First-principles data

r²SCAN gives Cu2WO4 [#2] a single-crystal elastic constant C45 of 0.0 GPa, a single-crystal elastic constant C46 of -0.7 GPa and a single-crystal elastic constant C56 of 2.5 GPa.
r²SCAN gives CaCu6O8 [Fm-3m] a single-crystal elastic constant C11 of 193 GPa, a single-crystal elastic constant C12 of 114 GPa and a single-crystal elastic constant C44 of 49.7 GPa.